Computed values

When trigonal Ba₃SrNb₂O₉ (P3̄m1) is calculated with MGGAC (remark: doubtful), the mean electron mass is 0.96 electron masses.
We ran r2SCAN+rVV10 on C24H20N2O12 (P-1) and found that its electron mass (at 2° from b) is 1.1 m_e, its electron mass (at 30° from [101]) is 15 m_e and its electron mass (at 16° from [10−1]) is 21 m_e.
When tetragonal CaRuIn₅ (P4/mmm) is calculated with DFT-r2SCAN, the mean Bader charge (Ca) is 1.29 e, the mean Bader charge (Ru) is -0.91 e and the mean Bader charge (In) is -0.08 e.
When orthorhombic CsOH·2H₂O (Pca2₁) is calculated with r2SCAN shifted to the HSE06 gap, the refractive index at 589 nm (along a) is 1.55, the refractive index at 589 nm (along b) is 1.54 and the refractive index at 589 nm (along c) is 1.55.
We ran r2SCAN shifted to the HSE06 gap on orthorhombic RbEr₂Cu₃Se₅ (Cmcm) and found that its refractive index at long wavelengths is 2.69, its electronic permittivity is 7.25, its refractive index at 589 nm is 3.01, its birefringence at long wavelengths is 0.130, its birefringence at 589 nm is 0.193 and its onset of direct absorption at 1 per μm is 2.42 eV.
We ran r2SCAN+rVV10 on CuBr(110) (F4̄3m)/BAsO₄(100) (I4̄) and found that its work of separation is 0.06 J/m², its shortest distance across is 1.96 Å and its interface dipole is 0.11 eV.
When trigonal SnW₄S₃Se₇ (P3m1) (lattice fixed to that of SnPt₄S₃Se₇) is calculated with r2SCAN+rVV10, the mean distance to the nearest neighbour is 2.559 Å and the mean distance from the W site to its 6 nearest neighbours is 2.550 Å.
We ran DFT-r2SCAN on rhombohedral Gd₂H₄Se (R3̄m) and found that its energy of formation is -1.1 eV per atom.
We ran DFT-r2SCAN on AgCu2AsS4 (I-42m) and found that its nearest neighbours (As–S) is 2.23 Å, its nearest neighbours (Cu–S) is 2.29 Å and its nearest neighbours (Ag–S) is 2.54 Å.
We ran DFT-r2SCAN on orthorhombic W₃Al (Cmcm) and found that its wavelength (dip in reflectance) is 420 nm and its reflectance (dip in reflectance) is 52 %.
When monoclinic AcIrH₄ (C2/c) is calculated with DFT-r2SCAN, the energy above hull is 0.0 meV/atom, the cohesive energy is 4.00 eV/atom, the density is 9.65 g/cm³ and the formation energy with spin-orbit coupling is -0.655 eV/atom.
When rhombohedral CsRbSrSe₂O₈ (R3m) is calculated with DFT-r2SCAN, the volume is 17 Å³ per atom.
We ran DFT-r2SCAN on monoclinic NaOsAsO₆ (C2) and found that its mean electron mass is 9.90 electron masses.
When SrP15 (P-1) is calculated with DFT-HSE06, the calculated band gap is 0.0 eV.
We ran r2SCAN+rVV10 on R-3m PdCoO2(0001) on Fm-3m ZrN(100), fit 2 and found that its work of separation is 4.58 J/m², its shortest distance across is 2.12 Å and its contact potential is 5.70 eV.
When rhombohedral Ga₅Al₃N₈ (R3m) is calculated with DFT-r2SCAN, the volume is 11 Å³ per atom.